## Cu₃O₆W (Pa3̄)
r2SCAN meta-GGA results
magnetic moment: 0.00 Bohr magnetons per atom

## Pt₆SnTa (P4/mmm)
HSE06 hybrid DFT results
frequency of the lowest Γ-point optical mode (negative values denote imaginary frequencies): 63.53 cm-1

## CuPdZn₃ (Pnma)
r2SCAN meta-GGA results
Vzz(Pd): -0.99 ×10²¹ V/m²
ηQ(Pd): 0.91
absolute value of the nuclear quadrupole coupling constant of palladium: 15.8 MHz
highest-frequency Pd NQR line: 4.24 MHz
Vzz(Cu): 1.97 ×10²¹ V/m²
ηQ(Cu): 0.23

## ZrMn6Si6 (P6/mmm)
r2SCAN meta-GGA results
Vzz(Zr): -0.74 ×10²¹ V/m²
ηQ(Zr): 0.00
absolute value of the nuclear quadrupole coupling constant of zirconium: 3.13 MHz
highest-frequency Zr NQR line: 0.939 MHz
Vzz(Mn): -6.00 ×10²¹ V/m²
ηQ(Mn): 0.37

## Al₄O₁₂Sb₂Sr (I4/m), hole-type charge carriers
HSE06 + SOC results
maximum power factor divided by relaxation time at 300 K: 5.1 ×10¹⁰ W/(m K² s)
maximum power factor divided by relaxation time at 600 K: 11 ×10¹⁰ W/(m K² s)
maximum power factor divided by relaxation time at 900 K: 13 ×10¹⁰ W/(m K² s)

## BiBrO₂Sr (Cmcm), Br-site vacancy (V_Br)
r2SCAN with HSE06 band edges results
remark: further charges may be stable
(+/0) donor level above the valence band: 3.20 eV
donor ionization energy (+/0): 1.05 eV
acceptor ionization energy (0/-): 3.83 eV
(0/-) acceptor level below the conduction band: 0.43 eV

## iron(II) pyrophosphate (P2₁/c), neutral O-site vacancy (V_O) (site 1 of 4), 44-site supercell, all Δμ = 0 relative to the elemental phases
r2SCAN meta-GGA results
defect formation energy: 4.04 eV

## C14H12O2S2 (P-1)
r2SCAN+rVV10 results
electron occupation of the 2p subshell per carbon atom: 2.9
centroid of the occupied C 2p PDOS (E_VBM = 0): -4.73 eV
electron occupation of the 1s subshell per hydrogen atom: 0.7
centroid of the occupied H 1s PDOS (E_VBM = 0): -5.57 eV
electron occupation of the 2p subshell per oxygen atom: 4.8
centroid of the occupied O 2p PDOS (E_VBM = 0): -2.73 eV

## BPd₂RuY (P4/mmm)
r2SCAN meta-GGA results
ε′(633 nm): 10
ε2 at 633 nm: 23

## AuPS₂ (Pm)
r2SCAN+rVV10 and r2SCAN results
Fröhlich coupling constant α for electrons: 0.256
electron polaron binding energy: 11 meV
polaronic electron mass: 0.37 mₑ
hole Fröhlich coupling constant: 0.423
polaronic binding energy of a hole: 19 meV
polaron mass for holes: 1.0 mₑ

## InPd₁₄Ti (P4/mmm)
r2SCAN meta-GGA results
electron occupation of the 5p subshell per indium atom: 2.0
band center ε_5p − EF of occupied In states: -3.88 eV

## MgNa₆S₄ (P6₃mc), N at the S position (N_S), on the 2b lattice site, (x, y, z) = (1/3, 2/3, 0.06)
r2SCAN with HSE06 band edges results
zero-phonon line for hole capture in charge state -1: 2.29 eV
Franck–Condon relaxation energy on hole trapping by the -1 charge state: 0.79 eV
⟨ħω⟩ (h⁺ capture, initial q = -1): 35 meV
lower limit of the Huang-Rhys parameter for hole capture at q = -1: 22.5
classical hole capture barrier (q = -1): 0.71 eV
emission peak energy for radiative hole capture in charge state -1: 1.50 eV